Computed values

With DFT (PBEsol), we obtain for the Eu-Hg-Bi compound Eu2HgBi [#225] (remark: another spin order may be lower) a magnetic moment of 14.67 μB/formula unit. Calculations on Ce2Zr2O7 pyrochlore with r2SCAN meta-GGA (remark: the magnetic order is undecided) yield a total spin moment of 2.00 μB per formula unit. With r2SCAN meta-GGA, we obtain for zirconium tin oxide (Zr3SnO8) [#2] a net magnetic moment of 0.00 μB per formula unit. With r2SCAN meta-GGA, we obtain for hafnium molybdenum antimonide (Hf2MoSb) [#123] a total spin moment of 0.26 μB per formula unit.